DFT results

| formula | symmetry | system | method | remark | result | measured |
|---|---|---|---|---|---|---|
| hexagonal Ti₃V₂Ge₃ | P6₃/mcm | - | DFT-r2SCAN | - | modulus of elasticity in shear 90.3 GPa; Young's modulus of elasticity 224 GPa; Poisson's coefficient ν 0.24; density 6.35 g/cc; bulk modulus of elasticity 144 GPa; elastic anisotropy index Aᵁ 0.38 | - |
| Pa-3 MgSe2(100) on F-43m GaN(100) | - | - | r2SCAN+rVV10 with HSE06 band edges | - | VBO (MgSe₂ − GaN) 1.67 eV; CBO (MgSe₂ − GaN) 1.33 eV | - |
| monoclinic Ir₂ZnIn₂ | C2/c | - | DFT-r2SCAN | - | shortest Ir–Zn bond length 2.48 Å; shortest Ir–In bond length 2.76 Å | - |
| gamma-magnesium orthogermanate | - | ε_biax = -1% in the (001) plane | DFT (LDA) | - | theoretical E_gap 3.54 eV | Mg2GeO4 (spinel, Fd-3m): optical gap 5.1 eV (film, spectroscopic ellipsometry) |
| hexagonal ZnTa₃B₈ | P6/mmm | at the lattice parameters of MgTa₃B₈ | HISS+SOC | - | D(E) averaged from about 0.4 eV below to about 0.4 eV above EF 0.194 states/eV per atom | - |
| tetragonal RhAuZn₂ | P4/mmm | - | DFT-r2SCAN | - | V/N 14.4 A^3/atom | - |
| triclinic C₆H₅O₄N₃(100) surface | P1̄ | - | r2SCAN+rVV10 | - | VBM depth below vacuum 6.65 eV | - |
| rhombohedral ordered ZnTe₀.₅Se₀.₅ | R3m | N(Te) center | DFT-HSE06 | - | trap level Et − Ev (1-/0) 0.06 eV; trap depth Ec − Et (1-/0) 1.48 eV | - |
| trigonal WSSe | P3m1 | ordered P3m1 structure with 33% unlike-atom pairs | HSE06+D3 | - | V/N 19.1 A^3/atom | - |
| anti-Ruddlesden–Popper Ba₄As₂O | I4/mmm | - | r2SCAN+rVV10 | - | bulk elastic modulus 44 GPa | - |
| tetragonal CrRh | P4/mmm | - | HSE12 | - | lowest optical phonon frequency at Γ (imaginary shown as negative) 165.5 1/cm | - |
| 4H-SiC (0001̄) with an Yb₃Ge₅ overlayer | - | - | r2SCAN with HSE06 band edges | this method failed its lab check | n-type Schottky barrier 2.59 eV; p-type Schottky barrier 0.54 eV | - |